{"compound": "hexagonal Hf2CrN", "space_group": "P63/mmc", "method": "DFT-LDA", "remark": "not the ground state", "total magnetic moment [μB per formula unit]": 1.43}
{"compound": "CrNbN2", "space_group": "P-6m2", "method": "DFT (PBE)", "remark": "other calculations of this phase find no net moment", "total magnetic moment [μB per formula unit]": 0.58}
{"compound": "triclinic S2O3Cl4", "space_group": "P1", "method": "r²SCAN+D4", "total magnetic moment [μB per formula unit]": 0.00}
{"compound": "monoclinic SrVAs2", "space_group": "P21/c", "method": "DFT (PBEsol)", "remark": "another spin order may be lower", "total magnetic moment [μB per formula unit]": 1.00}
{"compound": "monoclinic Ba4Ge2O", "space_group": "P21/m", "method": "r²SCAN+rVV10", "total magnetic moment [μB per formula unit]": 0.00}
{"compound": "LaScCu2", "space_group": "P4/mmm", "method": "r2SCAN meta-GGA", "total magnetic moment [μB per formula unit]": 0.00}
{"compound": "trigonal Mn2Al2Ge", "space_group": "P-3m1", "method": "DFT (PBEsol)", "remark": "another spin order may be lower", "total magnetic moment [μB per formula unit]": 3.44}
{"compound": "TlCrS2", "space_group": "R-3m", "method": "r²SCAN+rVV10", "remark": "the magnetic order is undecided", "total magnetic moment [μB per formula unit]": 3.0}
{"compound": "monoclinic Ba8Ca7La8Bi8ZnO48", "space_group": "C2/m", "method": "HSE06 hybrid DFT", "total magnetic moment [μB per formula unit]": 0.00}
{"compound": "triclinic Cu4(SO4)Te", "space_group": "P-1", "method": "r²SCAN+rVV10", "total magnetic moment [μB per formula unit]": 0.00}
{"compound": "orthorhombic Sr2MoO5", "space_group": "Pna21", "method": "r2SCAN meta-GGA", "total magnetic moment [μB per formula unit]": 0.00}
{"compound": "RbNa3Pd2C4", "space_group": "P3m1", "method": "r²SCAN+rVV10", "total magnetic moment [μB per formula unit]": 0.00}
{"compound": "monoclinic Nb29Se6S4", "space_group": "C2/m", "method": "r2SCAN meta-GGA", "total magnetic moment [μB per formula unit]": 0.00}
{"compound": "Li2CdGeS4", "space_group": "Pmn21", "method": "r²SCAN+rVV10", "total magnetic moment [μB per formula unit]": 0.00}
{"compound": "tetragonal BaMn2N2", "space_group": "I4/mmm", "method": "r2SCAN meta-GGA", "total magnetic moment [μB per formula unit]": 0.00}
{"compound": "monoclinic LuGaO", "space_group": "Pc", "method": "r2SCAN meta-GGA", "total magnetic moment [μB per formula unit]": 0.00}
{"compound": "hexagonal SbVO4", "space_group": "P-6m2", "method": "PBE+D3(BJ)", "total magnetic moment [μB per formula unit]": 0.49}
{"compound": "Li3PtGe2", "space_group": "P-3m1", "method": "r2SCAN meta-GGA", "total magnetic moment [μB per formula unit]": 0.00}
{"compound": "BaMnSc2S5", "space_group": "Pnnm", "method": "r2SCAN meta-GGA", "total magnetic moment [μB per formula unit]": 0.00}
{"compound": "cubic MgIr2Ge", "space_group": "Fm-3m", "method": "r2SCAN meta-GGA", "total magnetic moment [μB per formula unit]": 0.00}
{"compound": "monoclinic PaO(BO3)", "space_group": "C2/m", "method": "r²SCAN+rVV10", "total magnetic moment [μB per formula unit]": 0.00}
{"compound": "cubic ThRh3B", "space_group": "Pm-3m", "method": "r2SCAN meta-GGA", "total magnetic moment [μB per formula unit]": 0.00}
{"compound": "monoclinic NaCaBe2(BO3)2F", "space_group": "Cc", "method": "r²SCANh", "total magnetic moment [μB per formula unit]": 0.00}
{"compound": "Ca2FeIrO6 double perovskite", "method": "r2SCAN meta-GGA", "total magnetic moment [μB per formula unit]": 0.00}
{"compound": "tetragonal LiRuGe", "space_group": "I4/mmm", "method": "r2SCAN meta-GGA", "total magnetic moment [μB per formula unit]": 0.00}
{"compound": "tetragonal Co3CuNi4", "space_group": "P4/mmm", "method": "DFT (PBEsol)", "total magnetic moment [μB per formula unit]": 7.38}
{"compound": "tetragonal CaRhCoP2", "space_group": "I-4m2", "method": "DFT-LDA", "total magnetic moment [μB per formula unit]": 0.00}
{"compound": "monoclinic CaGe4O9", "space_group": "C2", "method": "r²SCANh", "total magnetic moment [μB per formula unit]": 0.00}
{"compound": "tetragonal MgInSiN3", "space_group": "P42nm", "method": "r2SCAN meta-GGA", "total magnetic moment [μB per formula unit]": 0.00}
{"compound": "rhombohedral In4HfSe8", "space_group": "R3m", "method": "r²SCAN+rVV10", "total magnetic moment [μB per formula unit]": 0.00}
{"compound": "rhombohedral yttrium oxychloride (YOCl)", "space_group": "R-3m", "method": "r²SCAN+D4", "total magnetic moment [μB per formula unit]": 0.00}
{"compound": "trigonal NdAlSi2", "space_group": "P-3m1", "method": "HSE06 hybrid DFT", "remark": "another spin order may be lower", "total magnetic moment [μB per formula unit]": 3.07}